Computed values

We ran r2SCAN on SrZnSn intermetallic (P63/mmc, No. 194) and found that its negative of the reaction energy for N2 uptake is 0.24 eV per molecule and its first-step N2 uptake by mass is 5.2 %.